{"formula": "lead titanium oxide (PbTiO₃)", "sg": "R3m", "xc": "GGA-PBE", "unit cell volume (hexagonal axes) [Å³]": 194.2, "number of atoms in the cell": 15, "volume per atom [Å³]": 12.94}
{"formula": "LiYbNb₂O₆F", "sg": "I-4m2", "xc": "r²SCAN", "unit cell volume [Å³]": 289.7, "number of atoms in the cell": 22}
{"formula": "ordered W₂O₃I₂.₅Br₁.₅", "sg": "P1", "xc": "r2SCAN+rVV10", "unit cell volume [Å³]": 445.9, "number of atoms in the cell": 18}
{"formula": "HfRhCuSn intermetallic", "sg": "F-43m", "xc": "SevenNet-0 (machine-learned potential)", "unit-cell volume [Å³]": 273.8, "number of atoms in the cell": 16}